Computed values

We ran r2SCAN on the Sr-Pd-Zn-Ga compound Sr2Pd3ZnGa4 in P-4m2, no. 115 and found that its DOS at EF is 0.45 per eV per atom.

We ran r2SCAN on the Ca-Cu-Sn compound Ca2Cu2Sn in C2/c, no. 15 and found that its DOS at EF is 0.25 per eV per atom.

We ran r2SCAN on the Ca-Ag-In compound CaAgIn3 in I4mm, no. 107 and found that its DOS at EF is 0.29 per eV per atom.

We ran r2SCAN on the La-Mn-Al compound LaMnAl11 in C2/m, no. 12 and found that its DOS at EF is 0.41 per eV per atom.

We ran r2SCAN on NbFe2B4 (niobium iron boride) in Immm, no. 71 and found that its DOS at EF is 0.32 per eV per atom.

We ran r2SCAN on Ca4AuSnN2 (calcium gold tin nitride) in Amm2, no. 38 and found that its DOS at EF is 0.21 per eV per atom.

When Pd3Sb2Se2 in C2/m, no. 12 is calculated with r2SCAN, the DOS at EF is 0.28 per eV per atom.

We ran r2SCAN on Sc5SiSe4 in I4/m, no. 87 and found that its DOS at EF is 0.48 per eV per atom.

When the W-Co-Ga compound WCo5Ga4 in P4/mmm, no. 123 is calculated with r2SCAN, the DOS at EF is 0.27 per eV per atom.

When La4As3Se in Pmmm, no. 47 is calculated with r2SCAN+rVV10, the DOS at EF is 0.27 per eV per atom.

When the Sr-Au-Al compound Sr3Au3Al in C2/m, no. 12 is calculated with r2SCAN, the DOS at EF is 0.61 per eV per atom.

When the Co-Ni compound CoNi2 in I4/mmm, no. 139 is calculated with r2SCAN, the DOS at EF is 0.76 per eV per atom.

When the Y-Mg-Zn compound YMg2Zn in Cmcm, no. 63 is calculated with r2SCAN, the DOS at EF is 0.43 per eV per atom.

When La5SnSb4 (lanthanum tin antimonide) in I4/m, no. 87 is calculated with r2SCAN+rVV10, the DOS at EF is 0.49 per eV per atom.

When the La-Cu-Al compound La2Cu5Al5 in Pmmm, no. 47 is calculated with r2SCAN, the DOS at EF is 0.32 per eV per atom.

When ordered Hf2.5Zr1.5N in Ibam, no. 72 is calculated with r2SCAN, the DOS at EF is 0.83 per eV per atom.

We ran r2SCAN on LaMgAg2In2 in P-3m1 and found that its DOS at EF is 0.59 per eV per atom.

When the Ti-Nb-Rh compound Ti4NbRh3 in P4/mmm, no. 123 is calculated with r2SCAN, the DOS at EF is 0.96 per eV per atom.

When the Ba-Pd-Ga compound BaPd2Ga5 in Immm, no. 71 is calculated with r2SCAN, the DOS at EF is 0.29 per eV per atom.

When Ba5P9 (barium phosphide) in Fdd2, no. 43 is calculated with r2SCAN+rVV10, the DOS at EF is 0.20 per eV per atom.

When Zr2PtGe2 (zirconium platinum germanide) in P4/mbm, no. 127 is calculated with r2SCAN, the DOS at EF is 0.57 per eV per atom.

We ran r2SCAN on nickel bismuthide (NiBi) in Cmcm, no. 63 and found that its DOS at EF is 0.62 per eV per atom.

When CaNiAsN in P4/nmm is calculated with r2SCAN, the DOS at EF is 0.29 per eV per atom.

We ran r2SCAN on the Ba-Ni-Sn compound BaNiSn3 in I4mm, no. 107 and found that its DOS at EF is 0.38 per eV per atom.

We ran r2SCAN on the Y-Ru-Pt compound Y4RuPt3 in P4/mmm, no. 123 and found that its DOS at EF is 0.41 per eV per atom.

We ran r2SCAN on the Sc-Ni-Pd-Au compound Sc4Ni2PdAu in R-3m, no. 166 and found that its DOS at EF is 0.62 per eV per atom.

When LiTaH4 (lithium tantalum hydride) in P4/mmm, no. 123 is calculated with r2SCAN, the DOS at EF is 0.057 per eV per atom.

When the Sr-Pd-Ga compound Sr2Pd2Ga in C2/c, no. 15 is calculated with r2SCAN, the DOS at EF is 0.23 per eV per atom.

We ran r2SCAN on the Cu-Au-Zn compound CuAu4Zn5 in P4/mmm, no. 123 and found that its DOS at EF is 0.23 per eV per atom.

We ran r2SCAN+rVV10 on La6SiTe5 in C2/m and found that its DOS at EF is 0.52 per eV per atom.

We ran r2SCAN on Tb3InN (terbium indium nitride) in Pm-3m, no. 221 and found that its DOS at EF is 0.36 per eV per atom.

When Cu2MnTe3 (copper manganese telluride) in P2_1/m, no. 11 is calculated with r2SCAN+rVV10, the DOS at EF is 0.37 per eV per atom.